DFT results

TiMnIrZn (F-43m) was studied in r²SCAN, where its ε2^inter(3 eV) equals 25 and its ε2^inter(5 eV) equals 8.7.

LaIrAl4Si2 (P4/mmm) was studied in r²SCAN, where its ε2^inter(0.5 eV) equals 35, its ε2^inter(0.75 eV) equals 27, its ε2^inter(1 eV) equals 26, its ε2^inter(1.25 eV) equals 29, its ε2^inter(1.5 eV) equals 25 and its ε2^inter(2 eV) equals 24.

Y3Rh2Ga3 (Cmcm) was studied in r²SCAN, where its ε2^inter(0.5 eV) equals 65, its ε2^inter(0.75 eV) equals 44, its ε2^inter(1 eV) equals 32, its ε2^inter(1.25 eV) equals 26, its ε2^inter(1.5 eV) equals 22 and its ε2^inter(2 eV) equals 16.

Lu2Nb2O7 (Fd-3m) was studied in r²SCAN, where its ε2^inter(3 eV) equals 0.38 and its ε2^inter(5 eV) equals 4.5.

Within r²SCAN, Sc2ZrRu5B2 (P4/mbm) is found to have an ε2^inter(3 eV) of 22 and an ε2^inter(5 eV) of 14.

ZrNbCu2Ge4 (P4mm) was studied in r²SCAN, where its ε2^inter(0.5 eV) equals 20, its ε2^inter(0.75 eV) equals 29, its ε2^inter(1 eV) equals 33, its ε2^inter(1.25 eV) equals 31, its ε2^inter(1.5 eV) equals 35 and its ε2^inter(2 eV) equals 29.

Within r²SCAN, NdAgAs2 (P4/nmm) is found to have an ε2^inter(0.5 eV) of 22, an ε2^inter(0.75 eV) of 12, an ε2^inter(1 eV) of 10, an ε2^inter(1.25 eV) of 10, an ε2^inter(1.5 eV) of 9.6 and an ε2^inter(2 eV) of 12.

Within r²SCAN, LaNiAgSn2 (P4/nmm) is found to have an ε2^inter(3 eV) of 12 and an ε2^inter(5 eV) of 7.8.

Within r²SCAN, Y2Cu2Zn (P4/mbm) is found to have an ε2^inter(0.5 eV) of 72, an ε2^inter(0.75 eV) of 46, an ε2^inter(1 eV) of 30, an ε2^inter(1.25 eV) of 23, an ε2^inter(1.5 eV) of 18 and an ε2^inter(2 eV) of 10.

Within r²SCAN, Pd7Cu2Zn2 (C2/m) is found to have an ε2^inter(0.5 eV) of 88, an ε2^inter(0.75 eV) of 51, an ε2^inter(1 eV) of 39, an ε2^inter(1.25 eV) of 31, an ε2^inter(1.5 eV) of 27 and an ε2^inter(2 eV) of 22.

Pd8Zn2Si (Immm) was studied in r²SCAN, where its ε2^inter(0.5 eV) equals 66, its ε2^inter(0.75 eV) equals 43, its ε2^inter(1 eV) equals 35, its ε2^inter(1.25 eV) equals 33, its ε2^inter(1.5 eV) equals 32 and its ε2^inter(2 eV) equals 20.

Ag2VSe4 (P-42m) was studied in r2SCAN+rVV10, where its ε2^inter(0.5 eV) equals 9.3, its ε2^inter(0.75 eV) equals 2.2, its ε2^inter(1 eV) equals 1.3, its ε2^inter(1.25 eV) equals 0.38, its ε2^inter(1.5 eV) equals 1.4 and its ε2^inter(2 eV) equals 6.3.

ZrAgSn (P63mc) was studied in r²SCAN, where its ε2^inter(0.5 eV) equals 29, its ε2^inter(0.75 eV) equals 28, its ε2^inter(1 eV) equals 33, its ε2^inter(1.25 eV) equals 28, its ε2^inter(1.5 eV) equals 23 and its ε2^inter(2 eV) equals 17.

Within r²SCAN, Ti5Ni3 (I4/mcm) is found to have an ε2^inter(0.5 eV) of 114, an ε2^inter(0.75 eV) of 65, an ε2^inter(1 eV) of 55, an ε2^inter(1.25 eV) of 38, an ε2^inter(1.5 eV) of 24 and an ε2^inter(2 eV) of 22.

Within r²SCAN, HfZrPd4Al2 (P-6m2) is found to have an ε2^inter(3 eV) of 16 and an ε2^inter(5 eV) of 8.2.

Within r²SCAN, MgZr3Ir4 (R-3m) is found to have an ε2^inter(3 eV) of 16 and an ε2^inter(5 eV) of 14.